Computed values

* LaZn$_{3}$Si$_{2}$ [C2/m, monoclinic]: r2SCAN resistivity times mean free path along worst axis 28.1 ×10⁻¹⁶ Ω m²
* La$_{4}$SiO$_{8}$ [Pnma, orthorhombic]: r2SCAN shear modulus 44.4 GPa, Young's modulus 118 GPa, Poisson ratio 0.33, density 5.89 g/cm³, hydrostatic bulk modulus 115 GPa, universal anisotropy index 0.28
* Ca$_{6}$MnO$_{8}$ [Fm$\bar{3}$m, cubic]: r2SCAN+U volume 13.8 Å³ per atom
* trigonal Sc$_{2}$C(01$\bar{1}$1)/cubic ZrN(100), coincidence cell 2: r2SCAN+rVV10 work of separation 3.35 J/m², shortest distance across 2.23 Å, contact potential 0.960 eV